Simulation summary

compound & symmetry & system & theory & result \\
\hline
Ba2AgIrO6 & Fm-3m & - & r²SCAN & calculated electronic band gap E_g with SOC included 0.00 eV \\
orthorhombic Ga3Al4Sb7 & Imm2 & (110) facet & r²SCAN & γ_surf 0.70 J m⁻² \\